Simulation summary

[PBEsol+DMFT] Fe2Ir2Rh2Pt3 in Cm (remark: not the ground state): long-time d-shell moment in the paramagnet (maximum over sites) = 2.344 μ_B, instantaneous d-shell moment (maximum over sites) = 2.684 μ_B
[PBEsol+DMFT] WFeIr6 in P4/mmm, tetragonal: long-time d-shell moment in the paramagnet (maximum over sites) = 2.367 μ_B, instantaneous d-shell moment (maximum over sites) = 2.672 μ_B